Simulation summary

Formula, Space group, Theory, Result
LiCl, P63/mmc, r2SCAN+D3(BJ)-ATM, cell volume V (Z = 2) 76.81 Å³
CoPd2Pt, P4/mmm, r2SCAN, cell volume V 56.44 Å³; number of formula units Z 1
LiMnP, Pnma, HSE06, cell volume V 192.8 Å³; number of atoms in the cell 12
ZrTa5Pt2, P-4m2, SG4, cell volume V (Z = 1) 138.6 Å³; volume per atom 17.33 Å³
Ga8N2AsP3Sb2, C2, PBEsol, cell volume V 618.9 Å³; number of formula units Z 2; volume per atom 19.34 Å³
MgNi2Si2, Cmcm, MACE-MPA-0 (machine-learned potential), cell volume V (20 atoms) 286.3 Å³
Ta4VWMn2, P4/mmm, r2SCAN, cell volume V 122.2 Å³; number of atoms in the cell 8
TaOI3, C2/m, HSE06+D3(BJ), cell volume V (20 atoms) 589.4 Å³
YNi3Ga2, P6/mmm, r2SCAN, cell volume V (18 atoms) 264.1 Å³
Rb2CuAuCl2Br4, I4/mmm, HSE06, cell volume V (Z = 2) 638.6 Å³
Sr2SiO4, Fddd, AM05, cell volume V 849.2 Å³; number of formula units Z 8; volume per atom 15.16 Å³
Mg8RuIr7F48, R-3, r2SCAN, cell volume V (hexagonal axes) 2392 Å³; number of atoms in the cell 192
PrMn2Si2, I4/mmm, r2SCAN, cell volume V (Z = 2) 180.5 Å³
TaNb6Ge, R-3m, r2SCAN, "cell volume V (hexagonal axes, Z = 3) 422.4 Å³"
YPb2Ge2, P-3m1, PBE, cell volume V 144.8 Å³; number of formula units Z 1
Er3Al5O12, Ia-3d, SCAN, cell volume V 1686 Å³; number of atoms in the cell 160; volume per atom 10.54 Å³
Cu2FeH6, Fm-3m, MACE-MPA-0 (machine-learned potential), cell volume V (Z = 4) 214.3 Å³
ordered Ga0.2Al0.8As0.8Sb0.2, R3m, CHGNet 0.3.0 (machine-learned potential), "cell volume V (hexagonal axes, 30 atoms) 740.1 Å³"
As2Te2S, C2, rev-vdW-DF2, cell volume V (20 atoms) 558.4 Å³
L12 NbCo3, -, PBEsol, cell volume V 46.00 Å³; number of formula units Z 1; volume per atom 11.50 Å³
TlCuMnCl5, C2/c, r2SCAN+U+rVV10, cell volume V 797.1 Å³; number of formula units Z 4
KCu3S2, C2/m, HSE06, cell volume V 441.1 Å³; number of atoms in the cell 24
La2CBr2, P-3m1, rev-vdW-DF2, cell volume V 140.4 Å³; number of formula units Z 1
hcp Pd, -, SevenNet-l3i5 (machine-learned potential), cell volume V 31.01 Å³; number of atoms in the cell 2